VSi₂/CdZnTe₂(110); r2SCAN with HSE06 band edges (remark: this method failed a lab check: a barrier's change between two contacts on one III–V crystal; this method failed a lab check: a barrier's change between two nitrides or other such compounds on Si or Ge); n-SBH: 0.469 eV; p-SBH: 1.01 eV
CaN₂Br₂ (space group C2/m); r2SCAN+rVV10; distance to the convex hull: 9 meV atom⁻¹; cohesive energy: 4.34 eV per atom; mass density: 2.64 g/cm^3
IrTl₂Br₂Cl₄ (space group C2/m); r2SCAN+rVV10; average QTAIM charge of Tl: 0.78 e; average QTAIM charge of Ir: 1.08 e; average QTAIM charge of Br: -0.35 e; average QTAIM charge of Cl: -0.48 e
AgYOTe (space group P4/nmm); HSE06 with spin–orbit coupling; thermoelectric power of the undoped crystal parallel to the a axis at 900 K: 630 μV K⁻¹; intrinsic Seebeck coefficient along the c axis at 900 K: -1039 μV K⁻¹
Pnma Sr2Si(100) on I41/a BaAu2O4(110); r2SCAN+rVV10 with HSE06 band edges; valence band offset of Sr₂Si with respect to BaAu₂O₄: 2.08 eV; conduction band offset of Sr₂Si with respect to BaAu₂O₄: -0.137 eV
RhNaRbCl₆ (space group P312); DFT-HSE06; theoretical band gap: 1.35 eV
NiMgSrH₄ (space group P2₁3); DFT-r2SCAN; maximum thickness-shear electromechanical coupling coefficient k²: 0.6 %; highest transverse thin-film piezoelectric coefficient e_31,f: 0.19 C/m²; maximum piezoelectric energy-harvesting figure of merit (FOM): 0.23 GPa
MnFe2Ga3 (space group Cmmm), Co substituting for Fe, 1 in 12; SevenNet-0 (machine-learned potential); ΔE_sub: -0.09 eV
TiLiRb₂Sb₂ (space group Ibam); r2SCAN+rVV10; energy separation to the next valence band of the same spin: 0.00 eV
rock-salt cesium iodide; DFT-r2SCAN (remark: doubtful); macroscopic Grüneisen parameter at 300 K: 1.581 [lab value: CsI (CsCl type, Pm-3m): Grüneisen parameter = 2.01 (270 K, thermal expansion)]
Mn₂La₂O₃Se₂ (space group I4/mmm); r2SCAN shifted to the HSE06 gap; refractive index extrapolated to infinite wavelength: 2.36; electronic part of the relative permittivity (ε_el): 5.58; n(589 nm): 2.47; long-wavelength birefringence: 0.079; Δn at 589 nm: 0.108; direct-transition absorption onset at α = 1 × 10⁴ cm⁻¹: 3.12 eV
C₄H₉NO₂ (space group C2/c); r2SCAN+rVV10; formation energy from the elements: -0.47 eV per atom
InYBa₂O₅ (space group Cmc2₁), at 300 K; DFT-r2SCAN; lattice thermal conductivity κ_L of an individual 100 nm crystallite along the a axis: 3.2 W/m-K; κ_L ∥ b (within one 100 nm grain): 1.4 W/m-K; lattice thermal conductivity κ_L of an individual 100 nm crystallite along the c axis: 1.2 W/m-K
B₃P₂Sb (space group P4̄m2); DFT-HSE06 (remark: without LO-TO splitting); highest phonon wavenumber at q = 0 (without LO–TO splitting): 783 cm-1
CoMg₂₃Y₆ (space group Fm3̄m); DFT-r2SCAN; electronic density of states at the Fermi level N(E_F): 0.61 per eV per atom
strontium gallium tantalate (space group I4/m); DFT-r2SCAN; centroid of the Sr-projected phonon DOS: 130 cm-1; centroid of the Ga-projected phonon DOS: 239 cm-1; centroid of the Ta-projected phonon DOS: 191 cm-1; centroid of the O-projected phonon DOS: 418 cm-1
Sr2CoMoO6 (space group I4/m), Ca substituting for Sr, 1 in 6; DFT-HSE06 (remark: not the ground state); N(E) within ~0.4 eV of E_F: 0.000 states/eV per atom; net spin magnetic moment per cell: 9 μB; highest spin magnetic moment among all atomic sites: 2.688 μB
IrHf₂ (space group I4/mcm); DFT-r2SCAN; L* (CIELAB colour): 76; CIE a*: 3; CIELAB b*: 0.00; CIE 1976 a,b chroma: 3
sodium orthoantimonate (space group P2/c); DFT-r2SCAN; distance between the nearest antimony and oxygen atoms: 1.94 Å; distance between the nearest sodium and oxygen atoms: 2.26 Å
AgZrHf₂N (space group P4/mmm); DFT-r2SCAN; average Bader volume of Hf: 16.2 Å³; average Bader volume of Zr: 15.4 Å³; average Bader volume of Ag: 26.9 Å³; average Bader volume of N: 12.0 Å³
PtOF₂ (space group Pca2₁); rVV10; volume per atom: 11.9 Å3/atom
ZnCa₂AsP (space group Cmc2₁); DFT-r2SCAN; number of electrons in occupied 3p states per P atom: 4.9; band center ε_3p − E_VBM of occupied P states: -2.17 eV
RbPuGeSe4 (space group P-1); r2SCAN+rVV10; net magnetization: 0.28 T
Al₂CaC₂ (space group P3̄m1); HSE06 with spin–orbit coupling; thermoelectric power of the undoped crystal parallel to the a axis at 900 K: -537 μV K⁻¹; intrinsic Seebeck coefficient along the c axis at 900 K: 357 μV K⁻¹